Calculated properties

Compound, Symmetry, Functional, Remark, E_f [eV/atom], observed
Y2AuZn, "Pm, #6", PBEsol, -, -0.6, -
NiAu7, "I4/mmm, #139", HSE06, -, 0.1, -
Co3Pd, "Pmmn, #59", HSE06, -, -0.2, -
CuAu2In2, "P-3m1, #164", HSE06, doubtful: it includes the strain energy of another functional's geometry, -0.2, -
Sr3ZnPtO6, "R-3c, #167", r2SCAN, -, -2.2, -
NaCr(SeO4)2, C2/m, r2SCAN, -, -1.3, -
RaSr5Se6, C2/m, r2SCAN+rVV10, -, -2.3, -
inverse spinel Fe2TiO4, "Imma, #74", PBEsol, -, -1.9, "Fe2TiO4 (ulvöspinel, Fd-3m): formation enthalpy -1497.5 kJ/mol (298 K)"